- Ba2Ti4O9F2 (space group C2/m), F vacancy: r²SCAN with HSE06 band edges (remark: further charges may be stable) number of unpaired electrons (q = +1) 0.00, number of unpaired electrons (q = 0) 1
- LiKHgTe (space group F-43m, No. 216): hybrid DFT (HSE06) density ρ 5.181 g cm⁻³, mean nearest-neighbour (NN) spacing 3.390 angstrom, a-axis lattice constant 7.828 angstrom, average of the 8 shortest interatomic distances from the Li site 3.390 angstrom
- AgSnZnMnSe4 (space group C2, No. 5), parallel (FM) spin order: hybrid DFT (HSE06) net spin moment 0.51 μB/atom
- CuBe2BS4 (space group I-4, No. 82), temperature: 300: Boltzmann equation in the hybrid HSE06 directionally averaged HSE06 κ_L at 300 K 23.2 W m⁻¹ K⁻¹, HSE06-BTE phonon thermal conductivity at 300 K, minimised over all directions 20.76 W m⁻¹ K⁻¹, lattice thermal conductivity anisotropy ratio κ_max/κ_min at 300 K (BTE, HSE06) 1.18, average fractional linewidth Γ/ω at T = 300 K from the HSE06 phonon BTE 0.75 %, coherence fraction κ_C/κ_L at 300 K (HSE06, BTE) 0.56 %
- tristrontium tungstate (space group R-3, No. 148): DFT (r2SCAN) elastic constant C15 7.1 GPa
- trisodium antimonate (space group P2/c, No. 13): perturbation theory (r²SCAN) clamped-ion permittivity ε_∞ used for AMSET transport calculations 3.0
- Sr2MnO3 (space group Immm, No. 71): PET-OMat-S (machine-learned potential) G_Hill 52.59 GPa, isotropic Young's modulus in the Voigt–Reuss–Hill (VRH) scheme 131.0 GPa, Voigt-Reuss-Hill Poisson ratio ν_VRH 0.246, polycrystalline longitudinal sound velocity 5.537 km/s, speed of sound (shear waves, polycrystal) 3.216 km/s, elastic Debye temperature θ_D 429.4 K
- Ti5MnFe6 (space group Immm): DFT (r2SCAN) free-carrier plasma frequency 3.63 eV, r.m.s. Fermi speed 2.77 ×10⁵ m/s, interconnect figure of merit ρλ 12.1 ×10⁻¹⁶ Ω m², smallest principal plasma frequency 3.36 eV, maximum plasma energy ħω_p 3.98 eV, ρλ product along the best axis 10.5 ×10⁻¹⁶ Ω m²
- CaLaZn4 (space group Immm, No. 71): DFT (r2SCAN) free-carrier plasma frequency 3.81 eV, r.m.s. Fermi speed 4.16 ×10⁵ m/s, interconnect figure of merit ρλ 16.0 ×10⁻¹⁶ Ω m², smallest principal plasma frequency 3.27 eV, maximum plasma energy ħω_p 4.23 eV, ρλ product along the best axis 14.1 ×10⁻¹⁶ Ω m²
- Nb3N4 (space group Cmcm, No. 63): DFT (r2SCAN) mean atomic volume 11.5 Å^3/atom
- Na3TaS4 (space group P-43m): WC theoretical band gap E_g 3.26 eV
- MgGa2SnAs4 (space group I-42m, No. 121), C_As: hybrid DFT (HSE06) transition level ε(0/-) measured from the VBM 0.03 eV, transition level ε(0/-) measured down from the CBM 1.14 eV
- W3Te2Se4 (space group P-6m2, No. 187): r²SCAN and r²SCAN+rVV10 (remark: signs depend on the cell's orientation) r22 -0.32 pm/V
- wurtzite GaN (space group P63mc), As on N's site next to interstitial N: hybrid DFT (HSE06) (remark: As_N–N_i(-1) is lower with its parts further apart) binding energy (As_N⁰ + N_i⁻ → (As_N–N_i)⁻, energy cost of separating the pair) -0.43 eV
- TiNbSn2Sb2 (space group P4mm, No. 99): DFT (r2SCAN) bare conduction-electron plasma energy E_p 2.62 eV, lowest bare plasma energy over all polarisations 1.41 eV, energy of the lowest plasmon mode 16.64 eV, opaque-surface solar absorptance α_sol 49 %, VLT (10 nm film) 17 %, width of the photon-energy range with hyperbolic dispersion 0.00 eV
- yttrium oxyorthogermanate (space group C2/c, No. 15): DFT (r2SCAN) modulus of rigidity 53 GPa, elastic modulus 131 GPa